Simulation summary

* triclinic C4H10Te in #1: HSE06+D3(BJ) computed energy band gap 3.55 eV
* orthorhombic WAs in #62: TPSS computed energy band gap 0.00 eV
* monoclinic barium bismuthate in #14: HSE06 computed energy band gap 0.99 eV
* GdNi4RhH7 in F-43m: HSE06 computed energy band gap 0.00 eV
* Nb5Ru3 in P4/mmm: WC computed energy band gap 0.00 eV
* Mn3GeS7 in P1: HSE06 computed energy band gap 0.95 eV
* monoclinic Ca2NiWO6 in #12: HSE06 computed energy band gap 4.27 eV
* tetragonal Be2SeS in #122: GW (G0W0@r²SCAN) computed energy band gap 4.48 eV
* RbBa3SbO6 in R-3c: HSE06 computed energy band gap 4.26 eV
* Mg3AsClI2 in Pm: TM computed energy band gap 1.75 eV
* triclinic C20H34N6NiO4 in #2: HSE06 computed energy band gap 2.96 eV
* monoclinic AgTeO3 in #12: r²SCAN+rVV10 computed energy band gap 0.00 eV